Computed values

DFT-r2SCAN gives C14 Laves phase TbTc₂ a nearest neighbours (Tc–Tc) of 2.61 Å and a nearest neighbours (Tb–Tc) of 3.14 Å.
DFT-r2SCAN gives U₂Pt₂In intermetallic (#127) a density of 14.4 g/cm³.